HfTiV2Ge2 (space group Cmmm) / PET-OMAD-S (machine-learned potential) / highest zone-centre vibration of the computed cell 305.4 cm⁻¹ / energy relative to the I4mm order 2.427 meV/atom
W2Si3 (space group C2/m, no. 12) / PET-OMAD-S (machine-learned potential) / formation energy 0.00 eV per atom
AuAsO4 (space group C2/c), Mo on As's site / r2SCAN with HSE06 band edges / unpaired electrons (charge +1) 0.00 / unpaired electrons (charge 0) 1 / unpaired electrons (charge -1) 0.00
Ag4CdSi2S7 (space group Cc) / r²SCAN (remark: signs depend on the cell's orientation) / piezoelectric strain coefficient (d31) 6.0 pC/N / piezoelectric strain coefficient (d32) -1.6 pC/N / piezoelectric strain coefficient (d33) -6.8 pC/N / piezoelectric strain coefficient (d35) 16.5 pC/N